Calculated properties

| Formula | Symmetry | Theory | Unit cell volume (6 atoms) [Å³] |
|---|---|---|---|
| Ta₂ZrCN₂ | Pm, No. 6 | MACE-MPA-0 (machine-learned potential) | 73.63 |